We ran r2SCAN on orthorhombic CaLu2O4 (space group Pnma, #62) (remark: without LO-TO splitting) and found that its ω_max(Γ) is 663 cm^-1.
We ran r2SCAN on monoclinic ordered CuIn0.5Al0.5SeS (space group C2, #5) and found that its largest component of the Pockels tensor is 3.18 pm/V, its (n³r)_max is 67.9 pm/V and its largest electro-optic n³r normalised to the permittivity along the field is 6.63 pm/V.
We ran r2SCAN on hexagonal iron carbide (space group P6_322, #182) and found that its DOS at the Fermi level is 0.57 per eV per atom.
We ran BEEF-vdW on spinel MnV2O4 and found that its bulk modulus B is 160 GPa.
When Be5Te3Se2 (space group C2) is calculated with an independent-particle absorption spectrum (r²SCAN, shifted to HSE06's gap), the calculated absorption onset offset E_onset − E_g is 1.20 eV, the birefringence value (Δn) at λ = 589 nm is 0.002 and the 589 nm refractive index is 2.65.
When ZnIn2Se4(100)/AlP(110) is calculated with r²SCAN+rVV10, the ideal work of separation (W_sep) is 0.63 J/m², the shortest film–substrate distance is 2.37 angstrom and the interface dipole barrier is 0.71 eV.
When orthorhombic La2AgInTe5 (space group Cmc2_1, #36) is calculated with r²SCAN with spin–orbit coupling, the valence-band spin splitting is 0.00 meV, the valence-band spin-splitting strength α_v is 0.14 eV Å and the conduction-electron spin splitting is 25 meV.
When cubic Ra2LuPuO6 (space group Fm-3m, #225) is calculated with r2SCAN, the net magnetization is 0.00 μ_B/atom.
We ran r2SCAN on YAu6In (space group C2/m) and found that its ħω_p (intraband, unscreened) is 5.17 eV, its minimum unscreened plasma energy over polarizations is 4.47 eV, its first (lowest) plasmon energy is 11.05 eV, its localized surface plasmon resonance quality factor −ε_1/ε_2 at 633 nm is 0.89, its solar absorptivity of the opaque material is 30 % and its fraction of daylight transmitted by a 10-nm-thick film is 27 %.
When Pb2SmAl3O8 (space group Pn-3m) is calculated with HSE06 (remark: 4f levels left out), the calculated minimum direct energy gap is 4.38 eV.
When TaW2N3 (space group P31m) is calculated with PET-OMAD-S (machine-learned potential), the min. optical phonon freq. at Γ (imag. as negative) is 34.37 cm^-1.
When hexagonal YZnAl (space group P-6m2, #187) is calculated with r2SCAN, the NN Zn–Al separation is 2.57 angstrom and the NN Y–Zn separation is 3.14 angstrom.
When orthorhombic BaMo2F8 (space group Immm, #71) is calculated with r²SCAN+U, the bulk modulus divided by modulus of rigidity is 2.37, the longitudinal acoustic velocity is 4.31 km s⁻¹, the transverse elastic wave velocity v_t is 2.24 km s⁻¹, the average speed of sound is 2.51 km s⁻¹, the Debye temperature is 305 K and the lower limit of lattice thermal conductivity is 0.82 W/m-K.
We ran r²SCAN+rVV10 on rhombohedral ordered CdTe0.75Se0.25 (space group R3m, #160) and found that its mean phonon frequency ⟨ω⟩ for Cd atoms is 96 cm^-1, its mean phonon frequency ⟨ω⟩ for Te atoms is 108 cm^-1 and its mean phonon frequency ⟨ω⟩ for Se atoms is 135 cm^-1.
We ran r2SCAN on tetragonal BaPd3P (space group P4/nmm, #129) (remark: metallic, and in good metals electrons carry most of the heat) and found that its bulk modulus divided by modulus of rigidity is 3.13, its longitudinal acoustic velocity is 4.15 km s⁻¹, its transverse elastic wave velocity v_t is 1.97 km s⁻¹, its average speed of sound is 2.21 km s⁻¹, its Debye temperature is 244 K and its lower limit of lattice thermal conductivity is 0.62 W/m-K.
We ran r2SCAN on monoclinic Sr3Ga10GeO20 (space group C2/m, #12) (remark: has imaginary modes) and found that its phonon ω_min (imaginary modes negative) is -40 cm^-1, its phonon cut-off frequency ν_max is 854 cm^-1 and its ω_LO,max at Γ is 852 cm^-1.
When tetragonal TiCr5Ga2 (space group P-4m2, #115) (T/K = 300) is calculated with r2SCAN, the Λ_median of heat-carrying phonons is 22 nm, the median speed of heat-carrying phonons is 2.7 km s⁻¹ and the median heat-carrier lifetime is 9.5 ps.
We ran r2SCAN on rhombohedral La2SeF4 (space group R-3m, #166) and found that its electron Fröhlich coupling constant is 4.58, its electron-polaron binding energy E_b is 200 meV, its effective mass of the electron polaron is 6.0 mₑ, its Frohlich coupling strength for holes is 4.43, its polaron binding energy for holes is 195 meV and its average LO phonon energy is 41 meV.
In the lab, ScP (Fm-3m) shows a band gap of 1.1 eV. When hexagonal scandium phosphide (space group P6_3/mmc, #194) (starting prototype: NiAs) is calculated with TPSS, the calculated E_g is 0.00 eV.
We ran r²SCAN with HSE06's shift on amorphous As43Te57 (remark: a learned potential made the glass; this method failed a lab check: Tauc gap, between like materials) and found that its calculated Tauc-plot optical bandgap is 0.741 eV.
When NiPt3Ag2 (space group P-3m1) is calculated with r2SCAN, the saturation magnetization is 0.20 T and the P(E_F) is -33 %.
When amorphous As16Sn13Se71 is calculated with r²SCAN+rVV10 (remark: a learned potential made the glass; its conductivities tend to be high), the minimum thermal conductivity at 300 K (Cahill-Pohl model) is 0.26 W/m-K, the glass-limit thermal conductivity from Cahill's formula for T ≫ Θ_D is 0.26 W/m-K, the longitudinal elastic wave speed is 2.18 km s⁻¹ and the shear wave velocity is 1.18 km s⁻¹.
We ran HSE06 on NbSi (space group Pnma) and found that its density of electronic states g(E) within roughly 0.2 eV on either side of the Fermi level is 0.441 states/eV per atom.
When cubic Ni2CuSn (space group Fm-3m, #225) is calculated with r2SCAN, the calculated electronic band gap E_g with SOC included is 0.00 eV.